Crystal  Space group  Case  Method  Result
lanthanum gold silicide La3Au5Si2  Cm, No. 8  -  PET-MAD, harmonic, on a structure that the potential relaxed and DFT didn't  upper edge divided by lower edge of the lowest-frequency gap in the phonon spectrum computed with a machine-learning force field (1 without a gap) 1.44; ZPE (MLIP) 21.2 meV atom⁻¹; S_vib (298 K, MLIP) 451 J/(mol K)
nickel niobium silicide Ni2NbSi  P6_3/mmc, No. 194  -  PET-MAD, harmonic, on a structure that the potential relaxed and DFT didn't  upper edge divided by lower edge of the lowest-frequency gap in the phonon spectrum computed with a machine-learning force field (1 without a gap) 1.4; ZPE (MLIP) 39.8 meV atom⁻¹; S_vib (298 K, MLIP) 110.0 J/(mol K)
Ba2Ge2Bi  C2/m, No. 12  -  PET-MAD, harmonic, on a structure that the potential relaxed and DFT didn't  upper edge divided by lower edge of the lowest-frequency gap in the phonon spectrum computed with a machine-learning force field (1 without a gap) 1.09; ZPE (MLIP) 17.9 meV atom⁻¹; S_vib (298 K, MLIP) 235.5 J/(mol K)
Sc2Ge2O7  Fd-3m, No. 227  -  a learned potential, harmonic, on a structure that the potential relaxed and DFT didn't  upper edge divided by lower edge of the lowest-frequency gap in the phonon spectrum computed with a machine-learning force field (1 without a gap) 1.12; ZPE (MLIP) 78.7 meV atom⁻¹; S_vib (298 K, MLIP) 169 J/(mol K)
InRhVO6  Pmmn  -  PET-OMat, harmonic, on a structure that the potential relaxed and DFT didn't  upper edge divided by lower edge of the lowest-frequency gap in the phonon spectrum computed with a machine-learning force field (1 without a gap) 1.02; ZPE (MLIP) 70.7 meV atom⁻¹; S_vib (298 K, MLIP) 169.2 J/(mol K)
strontium ruthenium oxide SrRu2O4  I4_1/amd, No. 141  -  PET-MAD, harmonic, on a structure that the potential relaxed and DFT didn't  upper edge divided by lower edge of the lowest-frequency gap in the phonon spectrum computed with a machine-learning force field (1 without a gap) 1.04; ZPE (MLIP) 59.8 meV atom⁻¹; S_vib (298 K, MLIP) 151.2 J/(mol K)
nickel platinum silicide NiPt7Si4  P-43m, No. 215  -  a learned potential, harmonic, on a structure that the potential relaxed and DFT didn't  upper edge divided by lower edge of the lowest-frequency gap in the phonon spectrum computed with a machine-learning force field (1 without a gap) 1.61; ZPE (MLIP) 37.9 meV atom⁻¹; S_vib (298 K, MLIP) 368 J/(mol K)
GeP2S6  R3, No. 146  -  a learned potential, harmonic, on a structure that the potential relaxed and DFT didn't  upper edge divided by lower edge of the lowest-frequency gap in the phonon spectrum computed with a machine-learning force field (1 without a gap) 1.07; ZPE (MLIP) 52.1 meV atom⁻¹; S_vib (298 K, MLIP) 222.3 J/(mol K)
Mo3PN4  Pnma  -  PET-MAD, harmonic, on a structure that the potential relaxed and DFT didn't  upper edge divided by lower edge of the lowest-frequency gap in the phonon spectrum computed with a machine-learning force field (1 without a gap) 1.02; ZPE (MLIP) 75.9 meV atom⁻¹; S_vib (298 K, MLIP) 121.6 J/(mol K)
intermetallic NaPd3Cd4Tl  P6/mmm, No. 191  element: Na  a learned potential, harmonic, on a structure that the potential relaxed and DFT didn't  upper edge divided by lower edge of the lowest-frequency gap in the phonon spectrum computed with a machine-learning force field (1 without a gap) 1; ZPE (MLIP) 19.7 meV atom⁻¹; S_vib (298 K, MLIP) 409.5 J/(mol K); Na-projected average phonon frequency ⟨ω⟩ (ML potential) 100 1/cm
lithium zinc sulfide Li4Zn3S5  P-4m2, No. 115  -  a learned potential, harmonic, on a structure that the potential relaxed and DFT didn't  upper edge divided by lower edge of the lowest-frequency gap in the phonon spectrum computed with a machine-learning force field (1 without a gap) 1; ZPE (MLIP) 49.5 meV atom⁻¹; S_vib (298 K, MLIP) 288 J/(mol K)
Ta2OsC3  P-62m  -  a learned potential, harmonic, on a structure that the potential relaxed and DFT didn't  upper edge divided by lower edge of the lowest-frequency gap in the phonon spectrum computed with a machine-learning force field (1 without a gap) 2.01; ZPE (MLIP) 75.9 meV atom⁻¹; S_vib (298 K, MLIP) 117.0 J/(mol K)
Li2Sc3P3S  P3m1, No. 156  -  a learned potential, harmonic, on a structure that the potential relaxed and DFT didn't  upper edge divided by lower edge of the lowest-frequency gap in the phonon spectrum computed with a machine-learning force field (1 without a gap) 1; ZPE (MLIP) 50.9 meV atom⁻¹; S_vib (298 K, MLIP) 195.3 J/(mol K)
intermetallic ScPt3  Pm-3m, No. 221  element: Sc  a learned potential, harmonic, on a structure that the potential relaxed and DFT didn't  upper edge divided by lower edge of the lowest-frequency gap in the phonon spectrum computed with a machine-learning force field (1 without a gap) 1.21; ZPE (MLIP) 28.9 meV atom⁻¹; S_vib (298 K, MLIP) 139.6 J/(mol K); Sc-projected average phonon frequency ⟨ω⟩ (ML potential) 243 1/cm; MLIP-predicted per-axis RMS thermal displacement of Sc atoms at 298 K 0.064 Å
barium platinum boride Ba3Pt7B2  R-3m, No. 166  -  a learned potential, harmonic, on a structure that the potential relaxed and DFT didn't  upper edge divided by lower edge of the lowest-frequency gap in the phonon spectrum computed with a machine-learning force field (1 without a gap) 2.22; ZPE (MLIP) 31.2 meV atom⁻¹; S_vib (298 K, MLIP) 446 J/(mol K)
NiAl2Se  R-3m  -  a learned potential, harmonic, on a structure that the potential relaxed and DFT didn't  upper edge divided by lower edge of the lowest-frequency gap in the phonon spectrum computed with a machine-learning force field (1 without a gap) 1; ZPE (MLIP) 39.5 meV atom⁻¹; S_vib (298 K, MLIP) 116.8 J/(mol K)